Simulation summary

Q: What does DFT (PBEsol) give for InGa2Sb3 [Cmc21]?
A: The frequency of the lowest Γ-point optical mode (negative values denote imaginary frequencies) is 28.78 cm^-1, the average κ$_L$ at 300 K is 9.963 W/mK and the isotopically pure lattice thermal conductivity κ$_{pure}$ at 300 K, averaged over x, y and z is 10.04 W/mK.

Task: estimate the DFT (PBEsol) result for Cd$_2$InSbO$_6$ [#146].
Answer: frequency of the lowest Γ-point optical mode (negative values denote imaginary frequencies) 92.13 cm^-1

Q: What does DFT (r2SCAN) give for Ca$_4$Bi$_6$O$_{13}$ [#38]?
A: The frequency of the lowest Γ-point optical mode (negative values denote imaginary frequencies) is 44.19 cm^-1, the average high-frequency dielectric constant is 4.985 and the isotropically averaged refractive index n(λ → ∞) is 2.233.

Q: What does HISS give for MgTi$_2$W [#123]?
A: The frequency of the lowest Γ-point optical mode (negative values denote imaginary frequencies) is 148.8 cm^-1.

Task: estimate the DFT (r2SCAN) result for Ti$_3$Pd$_5$ [#123] (+1.5% biaxial strain in the (001) plane).
Answer: frequency of the lowest Γ-point optical mode (negative values denote imaginary frequencies) 57.83 cm^-1

Q: What does DFT (r2SCAN) give for MgTiTeO$_6$ [#149]?
A: The frequency of the lowest Γ-point optical mode (negative values denote imaginary frequencies) is 89.88 cm^-1.

Q: What does DFT (PBEsol) give for SrCa$_2$LiN [#123]?
A: The frequency of the lowest Γ-point optical mode (negative values denote imaginary frequencies) is 109.7 cm^-1, the ρ$_{ab}$ (phonon-limited, 300 K) is 25.21 micro-ohm cm, the c-axis electron-phonon resistivity at 300 K is 22.87 micro-ohm cm, the electron-phonon coupling constant λ is 0.226 and the mean free path of electrons at 300 K is 7.700 nm.

Q: What does DFT (r2SCAN) give for ordered Hg$_{0.6}$Zn$_{0.4}$S$_{0.8}$Te$_{0.2}$ [#160] (on the lattice of Cd3Zn2S4Te)?
A: The frequency of the lowest Γ-point optical mode (negative values denote imaginary frequencies) is 17.04 cm^-1.

Task: estimate the PET-OMat-S (machine-learned potential) result for Ca$_2$LiAuIn$_4$ [#38].
Answer: frequency of the lowest Γ-point optical mode (negative values denote imaginary frequencies) 52.39 cm^-1

Task: estimate the DFT (PBEsol) result for ordered In$_{0.75}$Al$_{0.25}$Sb$_{0.5}$As$_{0.5}$ [#160] (-1.2% biaxial strain in the (0001) plane).
Answer: frequency of the lowest Γ-point optical mode (negative values denote imaginary frequencies) 26.85 cm^-1

Q: What does DFT (PBEsol) give for TaNbAs4 [Cm]?
A: The frequency of the lowest Γ-point optical mode (negative values denote imaginary frequencies) is 128.1 cm^-1.

Q: What does DFT (PBEsol) give for Fe$_3$In [#221]?
A: The frequency of the lowest Γ-point optical mode (negative values denote imaginary frequencies) is 137.7 cm^-1.

Q: What does vdW-DF3-opt2 give for Cs$_2$AgRhCl$_6$ [#164]?
A: The frequency of the lowest Γ-point optical mode (negative values denote imaginary frequencies) is 41.03 cm^-1.

Q: What does DFT (r2SCAN) give for LaHgHfSb$_3$ [#11]?
A: The frequency of the lowest Γ-point optical mode (negative values denote imaginary frequencies) is 35.81 cm^-1.

Task: estimate the vdW-DF2 result for VRh [#65].
Answer: frequency of the lowest Γ-point optical mode (negative values denote imaginary frequencies) 116.2 cm^-1

Q: What does DFT (r2SCAN) give for wurtzite MgSe (-3% biaxial strain in the (10-10) plane)?
A: The frequency of the lowest Γ-point optical mode (negative values denote imaginary frequencies) is 56.91 cm^-1.

Task: estimate the DFT (PBEsol) result for Tl$_2$GeClBr$_3$ [#71].
Answer: frequency of the lowest Γ-point optical mode (negative values denote imaginary frequencies) -28.88 cm^-1, R at 589 nm 25.65 %, RI at 589 nm 2.996, imaginary refractive index (193 nm) 1.514 and photon energy at which the absorption coefficient reaches 10 μm⁻¹ 1.698 eV

Task: estimate the SG4 result for BaBi [#187].
Answer: frequency of the lowest Γ-point optical mode (negative values denote imaginary frequencies) 55.78 cm^-1

Task: estimate the HSEsol result for AgSO3 [P21/m] (remark: doubtful: this method may have relaxed the cell to another structure than the given one).
Answer: frequency of the lowest Γ-point optical mode (negative values denote imaginary frequencies) -392.1 cm^-1

Task: estimate the DFT (PBEsol) result for KLuTe$_2$ [#166].
Answer: frequency of the lowest Γ-point optical mode (negative values denote imaginary frequencies) 86.95 cm^-1, average high-frequency dielectric constant 7.014, isotropically averaged refractive index n(λ → ∞) 2.648 and optical anisotropy Δn (n$_e$ − n$_o$) -0.499

Q: What does EAM (force field) give for Ag$_7$Pt$_2$ [#139]?
A: The frequency of the lowest Γ-point optical mode (negative values denote imaginary frequencies) is 30.09 cm^-1.

Q: What does PET-MAD-S 1.6 (machine-learned potential) give for Sc$_3$HfZr$_2$Ni$_6$ [#12] (+1% biaxial strain in the (001) plane)?
A: The frequency of the lowest Γ-point optical mode (negative values denote imaginary frequencies) is -34.41 cm^-1.

Q: What does DFT (r2SCAN) give for Ti2CuGe [P4/mmm] (+0.5% biaxial strain in the (001) plane)?
A: The frequency of the lowest Γ-point optical mode (negative values denote imaginary frequencies) is 114.9 cm^-1.

Task: estimate the PET-OMat-S (machine-learned potential) result for InGa$_4$Al$_2$As$_7$ [#160].
Answer: frequency of the lowest Γ-point optical mode (negative values denote imaginary frequencies) 31.65 cm^-1, average κ$_L$ at 300 K 16.18 W/mK, κ$_{ph}$(300 K) perpendicular to the c axis 18.96 W/mK, κ$_L$ along the c axis at 300 K 10.64 W/mK and isotopically pure lattice thermal conductivity κ$_{pure}$ at 300 K, averaged over x, y and z 16.33 W/mK

Task: estimate the HSE06+D3 result for C2HgN2S2 [P21/c] (on the lattice of C2HgN2Se2).
Answer: frequency of the lowest Γ-point optical mode (negative values denote imaginary frequencies) 16.22 cm^-1

Q: What does hybrid DFT (HSE06) give for ordered Mg$_{0.5}$Cd$_{0.25}$Hg$_{0.25}$Se [#6] (on the lattice of Mg2CdHgTe4)?
A: The frequency of the lowest Γ-point optical mode (negative values denote imaginary frequencies) is 34.42 cm^-1.

Q: What does DFT (r2SCAN) give for MgSiN$_2$ [#8]?
A: The frequency of the lowest Γ-point optical mode (negative values denote imaginary frequencies) is 178.6 cm^-1, the average high-frequency dielectric constant is 4.240 and the isotropically averaged refractive index n(λ → ∞) is 2.059.

Task: estimate the DFT (PBEsol) result for Ta$_2$TiMoP$_4$ [#25].
Answer: frequency of the lowest Γ-point optical mode (negative values denote imaginary frequencies) 121.1 cm^-1

Task: estimate the MACE-MPA-0 (machine-learned potential) result for NaMnSb [#129] (remark: not the ground state).
Answer: frequency of the lowest Γ-point optical mode (negative values denote imaginary frequencies) 21.59 cm^-1

Q: What does rVV10 give for Ca$_2$PbCl$_6$ [#12]?
A: The frequency of the lowest Γ-point optical mode (negative values denote imaginary frequencies) is 20.73 cm^-1.

Task: estimate the DFT (PBEsol) result for Ti$_2$WZn [#225].
Answer: frequency of the lowest Γ-point optical mode (negative values denote imaginary frequencies) 157.1 cm^-1, electron-phonon coupling constant λ 0.810 and mean free path of electrons at 300 K 2.622 nm

Q: What does DFT (r2SCAN) give for ZnPbBi$_2$ [#122] (on the lattice of ZnSnBi2)?
A: The frequency of the lowest Γ-point optical mode (negative values denote imaginary frequencies) is 17.66 cm^-1.